Simulation summary

- RhPdGa2 (P4/mmm): DFT-r2SCAN states at the Fermi level per eV per atom of its element (Rh 4d) 0.61, states at the Fermi level per eV per atom of its element (Pd 4d) 0.25, states at the Fermi level per eV per atom of its element (Ga 4s) 0.13, states at the Fermi level per eV per atom of its element (Ga 4p) 0.24
- Y4IrSi3 (Pmm2): DFT-r2SCAN states at the Fermi level per eV per atom of its element (Y 4d) 0.72, states at the Fermi level per eV per atom of its element (Ir 5d) 0.50, states at the Fermi level per eV per atom of its element (Si 3p) 0.26